Computed values

[r²SCAN+rVV10] Pb₂OsF₈ (#2): effective density of valence states at 300 K = 2.1e+21 per cm³, distance to the next valence band of its spin = 0.60 eV